DFT results

formula & symmetry & method & result \\
\hline
Tl2NbIO6 & #160 & BEEF-vdW & unit cell volume (hexagonal axes, Z = 3) 514.7 Å³ \\
CaAu4In2 & #139 & PBEsol & unit cell volume (14 atoms) 282.8 Å³ \\
α-Bi2O3 & - & r2SCAN & volume of the unit cell 332.6 Å³; number of formula units Z 4 \\
Te & #51 & PBEsol & volume of the unit cell 124.9 Å³; number of atoms in the cell 4 \\
Pt3S2O2Te2 & #8 & r2SCAN & volume of the unit cell 324.6 Å³; number of formula units Z 2 \\
HfTe3 & #11 & vdW-DF-cx & unit-cell volume 224.2 Å³; number of atoms in the cell 8 \\
TlY(C2O4)2·4H2O & #88 & r2SCAN & unit cell volume (104 atoms) 1200 Å³; volume per atom 11.54 Å³ \\
ZnHf2N2S2 & #166 & rev-vdW-DF2 & cell volume (hexagonal axes) 310.8 Å³; number of atoms in the cell 21 \\
LaTmSe3 & #63 & r²SCAN+rVV10 & cell volume V 534.0 Å³; number of formula units Z 4 \\
Na4SnO4 & #2 & PBE & cell volume (Z = 2) 279.9 Å³ \\
LaYFe2O6 & #123 & PBE & unit-cell volume 111.4 Å³; number of atoms in the cell 10 \\
Mo7Co & #229 & r2SCAN & cell volume (Z = 2) 242.7 Å³ \\